First-principles data

Q: What does r²SCAN shifted to the HSE06 gap give for BaNp(PO4)2 in C2/c, monoclinic?
A: The zero-frequency electronic refractive index is 1.77, the ε∞ is 3.15, the index of refraction at 589 nm is 1.80, the long-wavelength birefringence is 0.035, the optical birefringence at 589 nm is 0.039 and the Abbe number (νd) is 50.

Task: estimate the r²SCAN+rVV10 shifted to the HSE06 gap result for Gd3Au3Bi4 intermetallic in I-43d, cubic.
Answer: zero-frequency electronic refractive index 5.26, ε∞ 27.6, index of refraction at 589 nm 4.76, E_onset (direct absorption, α = 1/μm) 0.95 eV, calculated energy difference ΔE (absorption onset minus band gap) 0.24 eV and E_onset (direct absorption, α = 10/μm) 1.12 eV

Q: What does r²SCAN+rVV10 shifted to the HSE06 gap give for Cs4B9Se9 in P-1, triclinic?
A: The zero-frequency electronic refractive index is 2.06, the ε∞ is 4.24, the index of refraction at 589 nm is 2.14, the long-wavelength birefringence is 0.015, the optical birefringence at 589 nm is 0.016 and the Abbe number (νd) is 17.

Q: What does r²SCAN+U shifted to the HSE06 gap give for LaNiB3O7 in Cmme?
A: The zero-frequency electronic refractive index is 1.85, the ε∞ is 3.43, the index of refraction at 589 nm is 1.87, the long-wavelength birefringence is 0.025, the optical birefringence at 589 nm is 0.027 and the Abbe number (νd) is 58.

Task: estimate the r²SCAN+rVV10 shifted to the HSE06 gap result for K2CuBr2Cl2 in Cmmm.
Answer: zero-frequency electronic refractive index 1.76, ε∞ 3.08, index of refraction at 589 nm 1.89, long-wavelength birefringence 0.269, optical birefringence at 589 nm 0.435 and E_onset (direct absorption, α = 1/μm) 2.56 eV

Task: estimate the r²SCAN shifted to the HSE06 gap result for the copper scandium aluminum oxide Cu2ScAlO4 in P-3m1, trigonal.
Answer: zero-frequency electronic refractive index 2.17, ε∞ 4.72, index of refraction at 589 nm 2.27, long-wavelength birefringence 0.189, optical birefringence at 589 nm 0.246 and Abbe number (νd) 15

Task: estimate the r²SCAN+U shifted to the HSE06 gap result for the francium manganese aluminum fluoride FrMnAlF6 in Imma, orthorhombic.
Answer: zero-frequency electronic refractive index 1.49, ε∞ 2.21, index of refraction at 589 nm 1.50, long-wavelength birefringence 0.004, optical birefringence at 589 nm 0.004 and Abbe number (νd) 89

Q: What does r²SCAN+rVV10 shifted to the HSE06 gap give for the potassium yttrium plutonium sulfide K3Y2PuS6 in C2/m, monoclinic?
A: The zero-frequency electronic refractive index is 2.07, the ε∞ is 4.30, the index of refraction at 589 nm is 2.15, the long-wavelength birefringence is 0.124, the optical birefringence at 589 nm is 0.155 and the E_onset (direct absorption, α = 1/μm) is 3.06 eV.

Task: estimate the r²SCAN+rVV10 shifted to the HSE06 gap result for the sodium silver actinium chloride NaAg2AcCl6 in R3, rhombohedral.
Answer: zero-frequency electronic refractive index 1.80, ε∞ 3.24, index of refraction at 589 nm 1.83, long-wavelength birefringence 0.005, optical birefringence at 589 nm 0.004 and Abbe number (νd) 36

Q: What does r²SCAN+rVV10 shifted to the HSE06 gap give for the sodium yttrium zinc chloride NaYZnCl6 in P-31c, trigonal?
A: The zero-frequency electronic refractive index is 1.75, the ε∞ is 3.07, the index of refraction at 589 nm is 1.78, the long-wavelength birefringence is 0.028, the optical birefringence at 589 nm is 0.031 and the Abbe number (νd) is 41.

Task: estimate the r²SCAN+rVV10 shifted to the HSE06 gap result for TlSrTbBr6 in P-31c.
Answer: zero-frequency electronic refractive index 1.85, ε∞ 3.42, index of refraction at 589 nm 1.90, long-wavelength birefringence 0.020, optical birefringence at 589 nm 0.021 and Abbe number (νd) 24

Q: What does r²SCAN shifted to the HSE06 gap give for Rb2NaZrOF5 in I4mm, tetragonal?
A: The zero-frequency electronic refractive index is 1.52, the ε∞ is 2.31, the index of refraction at 589 nm is 1.53, the long-wavelength birefringence is 0.088, the optical birefringence at 589 nm is 0.094 and the Abbe number (νd) is 70.

Task: estimate the r²SCAN shifted to the HSE06 gap result for the cesium platinum telluride Cs4PtTe in P4/mmm, tetragonal.
Answer: zero-frequency electronic refractive index 2.06, ε∞ 4.26, index of refraction at 589 nm 2.27, long-wavelength birefringence 0.001, optical birefringence at 589 nm 0.018 and E_onset (direct absorption, α = 1/μm) 2.45 eV

Task: estimate the r²SCAN+U shifted to the HSE06 gap result for CaFeP2O7 in P-1, triclinic.
Answer: zero-frequency electronic refractive index 1.67, ε∞ 2.79, index of refraction at 589 nm 1.69, long-wavelength birefringence 0.039, optical birefringence at 589 nm 0.042 and Abbe number (νd) 60

Q: What does r²SCAN shifted to the HSE06 gap + spin-orbit coupling give for TlMgVO4 in F-43m?
A: The zero-frequency electronic refractive index is 1.81, the ε∞ is 3.26, the index of refraction at 589 nm is 1.86, the Abbe number (νd) is 23, the E_onset (direct absorption, α = 1/μm) is 4.44 eV and the calculated energy difference ΔE (absorption onset minus band gap) is 0.00 eV.

Task: estimate the r²SCAN+U+rVV10 shifted to the HSE06 gap result for CrSbBr6 in C2, monoclinic.
Answer: zero-frequency electronic refractive index 2.27, ε∞ 5.15, index of refraction at 589 nm 2.43, long-wavelength birefringence 0.102, optical birefringence at 589 nm 0.117 and E_onset (direct absorption, α = 1/μm) 2.38 eV

Q: What does r²SCAN+U shifted to the HSE06 gap give for the calcium chromium fluoride Ca2CrF6 in P42/mnm, tetragonal?
A: The zero-frequency electronic refractive index is 1.44, the ε∞ is 2.08, the index of refraction at 589 nm is 1.45, the long-wavelength birefringence is 0.012, the optical birefringence at 589 nm is 0.013 and the Abbe number (νd) is 82.

Task: estimate the r²SCAN+rVV10 shifted to the HSE06 gap result for Nb2S2IBr in Imm2.
Answer: zero-frequency electronic refractive index 3.03, ε∞ 9.19, index of refraction at 589 nm 3.44, long-wavelength birefringence 0.232, optical birefringence at 589 nm 1.687 and E_onset (direct absorption, α = 1/μm) 0.92 eV

Q: What does r²SCAN shifted to the HSE06 gap give for the rubidium aluminum molybdenum oxide RbAlMo2O8 in P-3m1, trigonal?
A: The zero-frequency electronic refractive index is 1.83, the ε∞ is 3.34, the index of refraction at 589 nm is 1.87, the long-wavelength birefringence is 0.037, the optical birefringence at 589 nm is 0.038 and the Abbe number (νd) is 30.

Q: What does r²SCAN shifted to the HSE06 gap give for the sodium calcium uranium nitride Na4CaU3N8 in R-3m, rhombohedral?
A: The zero-frequency electronic refractive index is 2.53, the ε∞ is 6.40, the index of refraction at 589 nm is 2.74, the long-wavelength birefringence is 0.498, the optical birefringence at 589 nm is 0.628 and the E_onset (direct absorption, α = 1/μm) is 2.86 eV.

Q: What does r²SCAN shifted to the HSE06 gap give for MnCN2 in R-3m, rhombohedral?
A: The zero-frequency electronic refractive index is 2.15, the ε∞ is 4.61, the index of refraction at 589 nm is 2.22, the long-wavelength birefringence is 0.803, the optical birefringence at 589 nm is 0.896 and the Abbe number (νd) is 20.

Task: estimate the r²SCAN+rVV10 shifted to the HSE06 gap result for the rubidium gold bromide RbAuBr6 in P-1, triclinic.
Answer: zero-frequency electronic refractive index 2.24, ε∞ 5.00, index of refraction at 589 nm 2.53, long-wavelength birefringence 0.288, optical birefringence at 589 nm 0.364 and E_onset (direct absorption, α = 1/μm) 2.38 eV

Q: What does r²SCAN shifted to the HSE06 gap give for KNd(CO3)2 in Pmn21?
A: The zero-frequency electronic refractive index is 1.65, the ε∞ is 2.72, the index of refraction at 589 nm is 1.67, the long-wavelength birefringence is 0.032, the optical birefringence at 589 nm is 0.034 and the Abbe number (νd) is 59.

Q: What does r²SCAN+U shifted to the HSE06 gap give for the barium iron titanium oxide Ba2Fe2Ti4O13 in C2/m, monoclinic?
A: The zero-frequency electronic refractive index is 2.14, the ε∞ is 4.60, the index of refraction at 589 nm is 2.22, the long-wavelength birefringence is 0.085, the optical birefringence at 589 nm is 0.094 and the Abbe number (νd) is 20.

Q: What does r²SCAN shifted to the HSE06 gap + spin-orbit coupling give for C4H14I6N2Pb in P21/c, monoclinic?
A: The zero-frequency electronic refractive index is 2.09, the ε∞ is 4.37, the index of refraction at 589 nm is 2.28, the long-wavelength birefringence is 0.115, the optical birefringence at 589 nm is 0.145 and the E_onset (direct absorption, α = 1/μm) is 2.00 eV.

Q: What does r²SCAN shifted to the HSE06 gap give for RbNa(O2)2 in P-1, triclinic?
A: The zero-frequency electronic refractive index is 1.58, the ε∞ is 2.51, the index of refraction at 589 nm is 1.86, the long-wavelength birefringence is 0.275, the optical birefringence at 589 nm is 0.496 and the E_onset (direct absorption, α = 1/μm) is 2.20 eV.

Task: estimate the r²SCAN shifted to the HSE06 gap result for the strontium gallium rhodium oxide Sr2GaRhO5 in Cmc21, orthorhombic.
Answer: zero-frequency electronic refractive index 2.13, ε∞ 4.53, index of refraction at 589 nm 2.21, long-wavelength birefringence 0.197, optical birefringence at 589 nm 0.246 and Abbe number (νd) 17

Q: What does r²SCAN+U shifted to the HSE06 gap give for the sodium iron oxide Na5FeO4 in Pbca, orthorhombic?
A: The zero-frequency electronic refractive index is 1.69, the ε∞ is 2.85, the index of refraction at 589 nm is 1.74, the long-wavelength birefringence is 0.020, the optical birefringence at 589 nm is 0.022 and the Abbe number (νd) is 19.

Q: What does r²SCAN+rVV10 shifted to the HSE06 gap give for the lead bismuth telluride PbBi4Te7 in P-3m1, trigonal?
A: The zero-frequency electronic refractive index is 4.95, the ε∞ is 24.5, the index of refraction at 589 nm is 7.46, the long-wavelength birefringence is 0.180, the optical birefringence at 589 nm is 1.033 and the E_onset (direct absorption, α = 1/μm) is 1.11 eV.

Task: estimate the r²SCAN+rVV10 shifted to the HSE06 gap result for C4H8Cl2O in C2/c, monoclinic.
Answer: zero-frequency electronic refractive index 1.57, ε∞ 2.45, index of refraction at 589 nm 1.58, long-wavelength birefringence 0.057, optical birefringence at 589 nm 0.060 and Abbe number (νd) 59

Q: What does r²SCAN+rVV10 shifted to the HSE06 gap give for the sodium strontium bromide Na2SrBr4 in Imma, orthorhombic?
A: The zero-frequency electronic refractive index is 1.65, the ε∞ is 2.73, the index of refraction at 589 nm is 1.68, the long-wavelength birefringence is 0.014, the optical birefringence at 589 nm is 0.015 and the Abbe number (νd) is 36.

Q: What does r²SCAN shifted to the HSE06 gap give for Lu4Sc2C3S3 in C2/c, monoclinic?
A: The zero-frequency electronic refractive index is 3.38, the ε∞ is 11.5, the index of refraction at 589 nm is 3.38, the long-wavelength birefringence is 0.396, the optical birefringence at 589 nm is 0.354 and the E_onset (direct absorption, α = 1/μm) is 1.09 eV.